Calculated properties

## Ta4GeSi7 (space group P4mm)
rev-vdW-DF2 results
volume of the conventional unit cell: 179.0 Å³
number of formula units Z: 1

## CaPd2As2 (space group #139)
PBEsol results
unit cell volume: 186.3 Å³
number of formula units Z: 2

## Cs2LiCrBr6 (space group P-3m1)
r2SCAN results
volume of the unit cell: 318.5 Å³
number of atoms in the cell: 10

## HfTi2Cu2NiAl3 (space group #38)
r²SCAN+rVV10 results
unit cell volume (18 atoms): 266.1 Å³